Simulation summary

Formula, Symmetry, Functional, Remark, Magnetic moment [μB per formula unit]
scandium pyrogermanate, I-42d, DFT (r2SCAN), -, 0.00
AlB2, P6/mmm, DFT-PBEsol, -, 0.00
Ga2Tb, P6/mmm, rev-vdW-DF2+U, other calculations of this phase find no net moment, 6.21
AgMg7, P4/mmm, DFT (r2SCAN), -, 0.00
Cs2F6Pb, Fm-3m, HSEsol, -, 0.00
Ni2O(OH)3, Cm, r2SCAN+rVV10, the magnetic order is undecided, 0.00
K6AsOBr, F-43m, vdW-DF-cx, -, 0.00
Ba2Pt, Pa-3, DFT (r2SCAN), -, 0.00
F6InSc, R-3, DFT (r2SCAN), -, 0.00
La4O7Rb2, R3m, DFT (r2SCAN), -, 0.00
Ag3CsPr2Te5, Cmcm, r2SCAN+rVV10, 4f moments left out, 0.00
ZrPtSi, F-43m, DFT (r2SCAN), -, 0.00